NiTiAs₂ (Pnma, no. 62) was studied in r2SCAN, quasi-harmonic to first order, at constant pressure, with the electrons' part, if any, where its heat capacity at constant pressure at 300 K by r2SCAN equals 96.0 J/(mol K). Within r2SCAN, HfCaSi₂O₇ (C2, no. 5) is found to have a vibrational entropy (50 K) of 11 J/(mol K), a vibrational entropy (100 K) of 44 J/(mol K), a vibrational entropy (200 K) of 117 J/(mol K), a vibrational entropy (298 K) of 182 J/(mol K), a vibrational entropy (600 K) of 332 J/(mol K) and a vibrational entropy (1000 K) of 462 J/(mol K). Within PBEsol+DMFT, NiCo₆Fe₂Y₃ (R-3m, no. 166) is found to have an electronic heat capacity coefficient γ of 161.5 mJ/(mol K²). Al₂InPd₅ (Cmmm, no. 65) was studied in r2SCAN, harmonic, at constant volume, where its harmonic heat capacity at 298 K by r2SCAN equals 188.8 J/(mol K).